{"formula": "L12 IrMn3", "case": "neutral vacancy on the Mn sublattice, Mn-rich", "xc": "r²SCAN", "E_form [eV]": 2.06}
{"formula": "RbUO2(NO3)3", "sg": "R-3c", "case": "neutral O vacancy, site 18e at 0.44 0 0.25, O-rich", "xc": "r²SCAN", "E_form [eV]": 1.26}
{"formula": "C3PZr4", "sg": "R-3m, No. 166", "case": "neutral vacancy on the Zr sublattice (3-fold site), 32-atom cell, from the pure elements", "xc": "PET-OMat-S (machine-learned potential)", "E_form [eV]": 5.99}
{"formula": "TiTaNi2Si2", "sg": "Amm2", "case": "neutral Si vacancy (10-fold site), 24-atom cell, from the pure elements", "xc": "r2SCAN+SOC", "remark": "doubtful: it includes the strain energy of another functional's geometry", "E_form [eV]": 2.00}
{"formula": "LiZn(CO3)(OH)", "sg": "Pmn2_1, No. 31", "case": "neutral vacancy on the H sublattice, H-rich", "xc": "r²SCAN", "E_form [eV]": 3.09}
{"formula": "Sn4GeSSe9", "sg": "P1", "case": "neutral Se interstitial, 30-atom cell, from the pure elements", "xc": "mBEEF", "remark": "doubtful: it includes the strain energy of another functional's geometry", "E_form [eV]": 1.99}
{"formula": "Mg2TiRh4In", "sg": "P4/mmm", "case": "neutral Ti vacancy, 32-atom cell, from the pure elements", "xc": "HSE06", "remark": "doubtful: it includes the strain energy of another functional's geometry", "E_form [eV]": 5.12}
{"formula": "BaCa2Ga2Zn2", "sg": "R-3m, No. 166", "case": "neutral O interstitial defect, 28-atom cell, from the pure elements", "xc": "HSE06", "remark": "doubtful: it includes the strain energy of another functional's geometry", "E_form [eV]": -4.62}